Crystal & Space group & System & Functional & Remark & Result \\
\hline
N2 Ta1 Ti1 & P6_3/mmc & - & r2SCAN & - & formation energy -1.58 eV/atom \\
Pb3SnGe4Te8 & Cm & (30-2) surface & r²SCAN+rVV10 & - & surface energy 0.36 J/m2 \\
Au3 Cs1 Se2 & P-3m1 & - & HSE06 & - & electronic permittivity 5.68; refractive index 2.38; birefringence 0.263; reflectance below the gap 0.167; electronic polarisability 25.6 Å³ per formula unit \\
Cu1 Hf1 S4 Y1 & Imma & conduction-band electrons & r²SCAN+SOC & The undoped crystal's own electrons and holes change the coefficient by 10 μV/K or more up to 10¹⁹ per cm³ at 600 K and up to 10¹⁹ at 900 K, and the second set's often at heavier doping and lower temperature too. Those values hang on the gap, and on giving electrons and holes the same relaxation time. r2SCAN usually makes a gap too narrow. HSE06 gives these bands a gap of 0.99 eV & highest power factor over relaxation time (with a coefficient of at least 100 microvolt per K, 300 K) 1.8 ×10¹⁰ W/(m K² s); highest power factor over relaxation time (with a coefficient of at least 100 microvolt per K, 600 K) 5.3 ×10¹⁰ W/(m K² s); highest power factor over relaxation time (with a coefficient of at least 100 microvolt per K, 900 K) 16 ×10¹⁰ W/(m K² s) \\
amorphous Si63Ba20B17 oxide & - & - & r²SCAN with HSE06's shift & a learned potential made the glass & theoretical Tauc gap 6.484 eV; refractive index at 633 nm 1.567 \\
C19H16N2O & P-1 & - & r²SCAN+rVV10 & - & electrons per atom (filled shells, C 2p) 2.8; band centre from the valence band top (filled shells, C 2p) -5.06 eV; electrons per atom (filled shells, H 1s) 0.7; band centre from the valence band top (filled shells, H 1s) -5.75 eV; electrons per atom (filled shells, O 2p) 4.6; band centre from the valence band top (filled shells, O 2p) -3.73 eV \\
Hg3 S2 Te1 & Cc & - & r²SCAN+rVV10 & may be too low, without LO-TO splitting & highest phonon frequency 272 cm-1 \\
ScZrInGa & P4mm & - & r2SCAN & - & mean Bader basin volume (Sc) 13.1 Å³; mean Bader basin volume (Zr) 17.5 Å³; mean Bader basin volume (In) 27.4 Å³; mean Bader basin volume (Ga) 23.3 Å³ \\
Mg4Ir7As6 & Im-3m & - & r2SCAN & - & absorption of a small sphere in water (400 to 700 nm) 12 μm²/μm³; absorption of a small sphere in water (700 to 1350 nm) 5.5 μm²/μm³ \\
YMg2Au4Sn & R-3m & - & r2SCAN & - & unscreened plasma energy of free electrons 5.57 eV; lowest plasmon 11.73 eV; plasmonic quality −ε1/ε2 at 633 nm 0.39; sunlight absorbed by an opaque piece 31 %; daylight through a 10 nm film 20 %; width of hyperbolic range 0.00 eV \\
Hg2GeSe4(001)/Co3O4(100) & - & - & r²SCAN+rVV10 & - & work of separation 1.20 J/m²; shortest distance across 1.86 Å; interface dipole -0.976 eV \\
NaH(100) grown on Sr4P2O(001) & - & - & r²SCAN+rVV10 with HSE06 band edges & - & valence offset (film less substrate) -1.86 eV; conduction offset (film less substrate) 1.13 eV \\